CuGeF₆ (space group P1̄) was studied in r²SCAN (remark: without LO-TO splitting), where its ω_max(Γ) equals 658 1/cm.